With r²SCAN, we obtain for trigonal MgGaAlF$_6$ in No. 149 an effective mass of conduction electrons within the a–b plane of 1.0 m_e and a m$_e$*[001] of 1.4 m_e.
With r2SCAN+rVV10, we obtain for rhombohedral ordered AgI$_{0.8}$Cl$_{0.2}$ in No. 160 an effective mass of conduction electrons within the a–b plane of 0.27 m_e and a m$_e$*[001] of 0.24 m_e.
With r2SCAN+rVV10, we obtain for SrHgGeSe4 in Ama2 a m$_e$*[001] of 0.40 m_e, a conduction-band effective mass along a of 0.42 m_e and an electron effective mass m$_e$* along the b direction of 0.72 m_e.
Calculations on monoclinic Li$_2$B$_2$S$_7$ in No. 15 with r²SCAN yield a conduction-band effective mass 10° off the bc-plane normal of 0.37 m_e, an effective mass m$_n$* for electrons 10° away from the c axis of 1.7 m_e and an electron effective mass m$_e$* along the b direction of 5.4 m_e.
With r²SCAN, we obtain for K2ZnSi2O6 in C2221 a m$_e$*[001] of 0.46 m_e, an electron effective mass m$_e$* along the b direction of 0.47 m_e and a conduction-band effective mass along a of 0.48 m_e.
With r²SCAN, we obtain for orthorhombic Ba$_2$Eu$_2$ZnPtO$_8$ in No. 62 an electron effective mass m$_e$* along the b direction of 13 m_e.
With r²SCAN, we obtain for monoclinic CsSr(N$_3$)$_3$ in No. 15 an electron m* at 7° relative to [10$\bar{1}$] of 1.1 m_e, an electron effective mass m$_e$* along the b direction of 2.5 m_e and an electron m* at 6° relative to [101] of 4.4 m_e.
With r2SCAN+rVV10, we obtain for C6H4O2NBr in P-1 an electron m* at 12° relative to [10$\bar{1}$] of 1.8 m_e, an electron m* at 9° relative to [1$\bar{1}$1] of 4.6 m_e and an electron m* at 16° relative to [110] of 13 m_e.
Calculations on orthorhombic niobium oxyphosphate in No. 33 with r²SCAN yield a m$_e$*[001] of 0.37 m_e, an electron effective mass m$_e$* along the b direction of 28 m_e and a conduction-band effective mass along a of 49 m_e.
With r2SCAN+U, we obtain for rhombohedral CaMn$_2$ZrO$_6$ in No. 146 an effective mass of conduction electrons within the a–b plane of 2.1 m_e and a m$_e$*[001] of 1.9 m_e.
With r²SCAN, we obtain for orthorhombic Pr$_5$Si$_3$N$_9$ in No. 64 an electron effective mass m$_e$* along the b direction of 0.84 m_e, a m$_e$*[001] of 1.7 m_e and a conduction-band effective mass along a of 5.7 m_e.
Calculations on Tl4Pm3ErS8 in R-3m with r2SCAN+rVV10 yield an effective mass of conduction electrons within the a–b plane of 0.69 m_e and a m$_e$*[001] of 7.4 m_e.
Calculations on CsNa2TiBr6 in P1 with r2SCAN+U+rVV10 yield an effective mass m$_n$* for electrons 9° away from the c axis of 4.3 m_e, an effective mass of electrons (13° from the normal to the a–c plane) of 16 m_e and a conduction-band effective mass 12° off the bc-plane normal of 34 m_e.
With r2SCAN+rVV10, we obtain for triclinic C$_{21}$H$_{17}$ClFN$_3$O$_2$ in No. 1 an electron m* at 18° relative to [111] of 21 m_e and an electron m* at 21° relative to [1$\bar{1}$$\bar{1}$] of 39 m_e.
Calculations on LaCuO3 in Pnma with r²SCAN yield a conduction-band effective mass along a of 0.72 m_e, a m$_e$*[001] of 0.96 m_e and an electron effective mass m$_e$* along the b direction of 2.3 m_e.
With r2SCAN+rVV10, we obtain for orthorhombic PbS$_2$O$_3$ in No. 61 a m$_e$*[001] of 1.0 m_e, a conduction-band effective mass along a of 1.2 m_e and an electron effective mass m$_e$* along the b direction of 2.6 m_e.
Calculations on Cu3VTeS3 in R3m with r²SCAN yield an effective mass of conduction electrons within the a–b plane of 2.3 m_e and a m$_e$*[001] of 2.1 m_e.
With r²SCAN, we obtain for tetragonal NaLaCr$_2$O$_8$ in No. 119 an effective mass of conduction electrons within the a–b plane of 1.4 m_e and a m$_e$*[001] of 1.5 m_e.
Calculations on tetragonal Ag$_4$CuF$_6$ in No. 128 with r²SCAN yield an effective mass of conduction electrons within the a–b plane of 0.51 m_e and a m$_e$*[001] of 0.68 m_e.
Calculations on triclinic strontium selenite in No. 1 with r²SCAN yield an electron m* at 28° relative to [1$\bar{1}$0] of 2.7 m_e, an electron m* at 10° relative to [110] of 5.5 m_e and an electron effective mass at 10° from the normal to the ab plane of 15 m_e.
With r2SCAN+rVV10, we obtain for orthorhombic PbBi$_2$S$_4$ in No. 62 an electron effective mass m$_e$* along the b direction of 0.21 m_e, a m$_e$*[001] of 0.27 m_e and a conduction-band effective mass along a of 0.41 m_e.
Calculations on GeSiON2 in Cm with r²SCAN yield an electron m* at 15° relative to [101] of 0.42 m_e, an electron m* at 8° relative to [10$\bar{1}$] of 0.47 m_e and an electron effective mass m$_e$* along the b direction of 0.50 m_e.
With r2SCAN+rVV10, we obtain for monoclinic TlLaBr$_4$ in No. 15 an effective mass m$_n$* for electrons 5° away from the c axis of 8.7 m_e.
With r2SCAN+U, we obtain for triclinic Ac$_2$FePuO$_8$ in No. 2 an electron effective mass at 10° from the normal to the ab plane of 1.6 m_e, an electron m* at 14° relative to [1$\bar{1}$0] of 4.7 m_e and an electron m* at 19° relative to [110] of 5.2 m_e.